Simulation summary

| formula | symmetry | theory | number of electrons in occupied 3d states per Co atom | DOS-weighted average of E − EF over occupied Co 3d states [eV] | number of electrons in occupied 4d states per Rh atom | DOS-weighted average of E − EF over occupied Rh 4d states [eV] | number of electrons in occupied 4s states per Ga atom | DOS-weighted average of E − EF over occupied Ga 4s states [eV] |
|---|---|---|---|---|---|---|---|---|
| Co5RhGa6 | Cmmm | r2SCAN meta-GGA | 8.0 | -1.80 | 8.4 | -3.13 | 1.0 | -7.84 |